DFT results

CaZn(CO<sub>3</sub>)<sub>2</sub> (P-42<sub>1</sub>m, no. 113) | PBE0 | volume of the conventional unit cell (Z = 2) 242.0 Å³
KLaNb<sub>2</sub>O<sub>6</sub> (I-42m, no. 121) | DFT-PBEsol | volume of the conventional unit cell 256.0 Å³ | number of atoms in the cell 20 | volume per atom 12.80 Å³
La<sub>3</sub>Au<sub>3</sub>Bi<sub>4</sub> (I-43d, no. 220) | DFT-r2SCAN | volume of the conventional unit cell 1124 Å³ | number of formula units Z 4
NbMo (Pm-3m, no. 221) | optB88-vdW | volume of the conventional unit cell (2 atoms) 33.57 Å³
LuZr<sub>4</sub>In (Cmmm, no. 65) | DFT-r2SCAN | volume of the conventional unit cell (12 atoms) 285.2 Å³
Sr3Mg4ON4 (P2/m) | DFT-r2SCAN | volume of the conventional unit cell (12 atoms) 177.1 Å³
Ta2Ru2NiCo3 (C2/m) | r2SCAN+SOC | volume of the conventional unit cell 204.5 Å³ | number of formula units Z 2
InSiO3 (P-31m) | SevenNet-l3i5 (machine-learned potential) | volume of the conventional unit cell 141.1 Å³ | number of formula units Z 2
Hg<sub>3</sub>S<sub>2</sub>Se (C2, no. 5) | HSE06+D3(BJ) | volume of the conventional unit cell 283.5 Å³ | number of atoms in the cell 12
Rh<sub>3</sub>Cu<sub>6</sub>In<sub>2</sub>Sn (C2/m, no. 12) | MACE-MPA-0 (machine-learned potential) | volume of the conventional unit cell (Z = 2) 351.6 Å³
HoTi31C31H (Cm) | DFT-r2SCAN | volume of the conventional unit cell (128 atoms) 1317 Å³
CsCrAs<sub>2</sub>Te<sub>7</sub> (C2, no. 5) | MACE-MPA-0 (machine-learned potential) | volume of the conventional unit cell 895.2 Å³ | number of atoms in the cell 22 | volume per atom 40.69 Å³
ScInGe2O7 (C2) | MACE-MPA-0 (machine-learned potential) | volume of the conventional unit cell (22 atoms) 289.8 Å³
LiNbSe<sub>3</sub> (R-3c, no. 167) | DFT-PBEsol | volume of the conventional unit cell (hexagonal axes, 30 atoms) 659.5 Å³
TiAu6Al6 (Immm) | EAM (force field) (remark: doubtful: it relaxed to a cell whose proportions differ from the given one's by over 8%) | volume of the conventional unit cell 482.9 Å³ | number of formula units Z 2 | volume per atom 18.57 Å³
InGaS<sub>2</sub> (P2<sub>1</sub>/m, no. 11) | r2SCAN+rVV10 | volume of the conventional unit cell 215.3 Å³ | number of formula units Z 2